Within MACE-MPA-0+D3(BJ) (machine-learned potential), Cs4ZnAs2 (R-3m) is found to have a volume of 44 Å³ per atom. Within r²SCAN, the (111) surface of ZrSnTe3 (Fddd) is found to have a surface ionization energy of 5.1 eV.